Task: estimate the r²SCAN+rVV10 result for AsP3 (space group Cm).
Answer: energy above hull 61 meV/atom, cohesive energy 3.36 eV/atom and density 3.08 g/cm³

Q: What does r²SCAN+U give for Rb2SrPu2O7 (space group Aem2)?
A: The energy above hull is 19 meV/atom and the density is 6.86 g/cm³.

Q: What does r²SCAN+U give for MnSb4O12 (space group P1)?
A: The energy above hull is 50 meV/atom, the density is 6.07 g/cm³ and the formation energy with spin-orbit coupling is -1.525 eV/atom.

Q: What does r²SCAN+rVV10 give for Fr4BrCl3 (space group Cmmm)?
A: The energy above hull is 52 meV/atom, the density is 4.91 g/cm³ and the formation energy with spin-orbit coupling is -2.146 eV/atom.

Task: estimate the r²SCAN+rVV10 result for Rb2GeP2 (space group Ibam).
Answer: energy above hull 0.0 meV/atom, cohesive energy 3.06 eV/atom and density 3.34 g/cm³

Task: estimate the r²SCAN+rVV10 result for TeSe2 (space group P1).
Answer: energy above hull 36 meV/atom, cohesive energy 2.61 eV/atom, density 5.18 g/cm³ and formation energy with spin-orbit coupling 0.023 eV/atom

Q: What does r²SCAN give for Sc7Cl10 (space group C2/m)?
A: The energy above hull is 16 meV/atom, the cohesive energy is 4.40 eV/atom and the density is 2.67 g/cm³.

Q: What does r²SCAN give for LaAgOS (space group Pcca)?
A: The energy above hull is 0.0 meV/atom, the cohesive energy is 5.38 eV/atom and the density is 6.33 g/cm³.
In the lab, LaAgOS (P4/nmm) shows a density of 6.3 g/cm³ (directly measured, not from X-ray cell, measured density).

Q: What does r²SCAN+U give for SrNi2V2O8·2H2O (space group C2/m)?
A: The energy above hull is 3 meV/atom and the density is 3.97 g/cm³.

Q: What does r²SCAN give for K2BaCd2H8 (space group R-3m)?
A: The energy above hull is 0.0 meV/atom, the cohesive energy is 2.17 eV/atom and the density is 3.48 g/cm³.

Task: estimate the r²SCAN+rVV10 result for Cs2MnSnTe4 (space group Fddd).
Answer: energy above hull 4 meV/atom, cohesive energy 3.14 eV/atom, density 4.81 g/cm³ and formation energy with spin-orbit coupling -0.821 eV/atom

Q: What does r²SCAN give for TlAg2RhF8 (space group P2/m)?
A: The energy above hull is 35 meV/atom, the cohesive energy is 3.34 eV/atom, the density is 6.08 g/cm³ and the formation energy with spin-orbit coupling is -1.637 eV/atom.

Task: estimate the r²SCAN+rVV10 result for CeNdO2Br2 (space group P4mm) (remark: 4f levels left out).
Answer: energy above hull 0.0 meV/atom, density 6.43 g/cm³ and net moment without the 4f moments of Nd 1 μB per formula unit

Task: estimate the r²SCAN result for Zn2GeSe4 (space group I-42m).
Answer: energy above hull 10 meV/atom, cohesive energy 3.03 eV/atom and density 5.02 g/cm³

Task: estimate the r²SCAN+rVV10 result for strontium tetrachloroaluminate (SrAl2Cl8) (space group P2/c).
Answer: energy above hull 0.0 meV/atom, cohesive energy 3.97 eV/atom and density 2.36 g/cm³